compound, space group, method, result
C₁₆H₁₁NO, P1̄, r²SCAN+rVV10, cell volume V (Z = 2) 598.6 Å³
Sc₄Se₃Te₃, Pm, PET-OMAD-S (machine-learned potential), cell volume V 461.1 Å³; number of formula units Z 2
wurtzite MgO, P6₃mc, PET-OMat-S (machine-learned potential), cell volume V (Z = 2) 48.82 Å³
Hf3Ir2Si3, Cmcm, r²SCAN, cell volume V 518.1 Å³; number of formula units Z 4